r2SCAN+rVV10 with HSE06 band edges gives Pnma MoO3(100) on Fm-3m SrS(100) a valence band offset ΔEv (positive if lower in SrS) of -2.33 eV and a conduction band offset ΔEc (positive if lower in SrS) of -2.54 eV.
DFT (r2SCAN) gives Pt7Sn (Fm-3m, cubic) a theoretical band-gap energy of 0.00 eV.